Calculated properties

- Cs3RbS2 (P-4m2, tetragonal), pressure: 1.5 GPa: DFT-PBEsol volume 38.5 Å³/atom
- Sc5CoRh4 (P4/mmm, tetragonal): DFT (r2SCAN) elastic constant (C11) 242 GPa, elastic constant (C12) 91.7 GPa, elastic constant (C13) 84.8 GPa, elastic constant (C33) 248 GPa, elastic constant (C44) 59.0 GPa, elastic constant (C66) 60.7 GPa
- TiNbMoCo (F-43m, cubic): DFT (r2SCAN) wavelength (dip in reflectance) 670 nm, reflectance (dip in reflectance) 59 %
- Ni2MnPtO8 (P2/m, monoclinic), at 600 kelvin: r2SCAN+U frequency below which heat is carried in 100 nm grains (50%) 108 cm-1, frequency below which heat is carried in 100 nm grains (90%) 288 cm-1
- YHfRuIr (I4/mmm): MACE-MPA-0 (machine-learned potential) formation energy -0.76 eV/atom
- LaHf2F11 (Ibam, orthorhombic): DFT (r2SCAN) field gradient Vzz (La) 7.68 ×10²¹ V/m², field gradient's asymmetry (La) 0.44, quadrupole coupling size (La) 38.2 MHz, highest NQR line (La) 8.03 MHz, field gradient Vzz (Hf) -14.8 ×10²¹ V/m², field gradient's asymmetry (Hf) 0.55
- Cs16PbHg7I8Br24 (Cm, monoclinic): HSEsol formation energy -1.36 eV/atom
- CePt (Cmcm): DFT (r2SCAN) log moment slope with log volume 1.45, hydrostatic bulk modulus 84.4 GPa
- Dy4CoCd (F-43m, cubic): DFT (r2SCAN) states at the Fermi level 0.71 per eV per atom
- Cu3CdCl8 (C2/m, monoclinic): r2SCAN+U+rVV10 energy above hull 31 meV/atom, density 3.70 g/cm³
- junction between PbTiO3 and AgTaO3, pseudomorphic on AgTaO3(001): a dielectric-dependent hybrid+SOC hole barrier from the first layer into the second 0.545 eV, calculated first layer's gap 2.461 eV, calculated second layer's gap 3.324 eV
- I2Br (C2, monoclinic), uniaxial [010] strain of +3%, laterally clamped: r2SCAN+D3(BJ) (remark: without LO-TO splitting) highest zone-center phonon frequency 166 cm-1
- Ba2SmReO6 (Fm-3m, cubic), (100) surface plane, outermost layer SmReO4, subsurface O: DFT (r2SCAN) work function 2.70 eV
- Ca3STe2 (P-3m1, trigonal), at the lattice parameters of Sr3STe2: AM05 calculated smallest direct gap 2.016 eV
- V6Ge2P (P-62m, hexagonal): DFT (r2SCAN) mean interband ε2 from 800 to 2500 nm 34
- CsYTeSe (R3m): DFT (r2SCAN) lowest optical phonon at the zone centre (negative if imaginary) 54.40 cm⁻¹, mean electronic relative permittivity 5.457, long-wavelength refractive index (mean over directions) 2.336, birefringence (extraordinary less ordinary index) -0.224